Simulation summary

1. BaGd2O3 (space group P-3m1): r2SCAN (remark: not the ground state) unit cell volume (Z = 1) 98.51 Å³, volume per atom 16.42 Å³
2. NaAlSeS (space group I2_12_12_1, no. 24): r2SCAN unit cell volume (16 atoms) 387.5 Å³